Crystal  Symmetry  System  Theory  Result
BaB2S4  P4/nbm  temperature: 300  r2SCAN+rVV10  r2SCAN BTE 4ph share of heat-carrying phonon scattering at T = 300 K 6 %; r2SCAN BTE mean free path Λ50 at 50% thermal conductivity accumulation at 300 K 23.0 nm
Nb2CP  P63/mmc  -  PBEsol  atomic volume 13.3 Å³/atom